compound & symmetry & method & result \\
\hline
Mg₂Cd₃Te₅ & R3m & DFT (PBEsol) & unit-cell volume (hexagonal axes, 30 atoms) 1017 Å³ \\
LaCo₂GaN & Cmcm & DFT (r2SCAN) & unit-cell volume (Z = 4) 298.8 Å³ \\
ZrTiInN & P3̄m1 & DFT (r2SCAN) & unit-cell volume 127.6 Å³; number of formula units Z 2; volume per atom 15.95 Å³ \\
Nb₃TaCo₄ & P4/mmm & DFT (PBEsol) & unit-cell volume 112.7 Å³; number of formula units Z 1 \\